| Compound | Space group | Case | Theory | Result |
|---|---|---|---|---|
| ScBi$_{3}$S$_{3}$Te$_{3}$ | Pm, #6 | - | rev-vdW-DF2 | formation enthalpy -0.69 eV per atom |
| La6Ir2In | C2/m | - | r2SCAN | maximum ρλ over the transport axes 33.0 ×10⁻¹⁶ Ω m² |
| Al$_{3}$ZnSr | Cmcm, #63 | - | r2SCAN | maximum ρλ over the transport axes 48.8 ×10⁻¹⁶ Ω m² |
| TlHgY$_{2}$ | Fm$\bar{3}$m, #225 | (111) surface plane | r2SCAN | workfunction 3.48 eV |